Simulation summary

compound & symmetry & system & theory & remark & formation energy E$_{f}$ [eV] \\
\hline
Ti-Nb-Cu compound TiNb$_{2}$Cu & P4mm & neutral antisite titanium on the niobium sublattice (next to 2 Cu, 8 Nb and 4 Ti), 32-atom cell, from the pure elements & HSE06 & doubtful: it includes the strain energy of another functional's geometry & 0.3 \\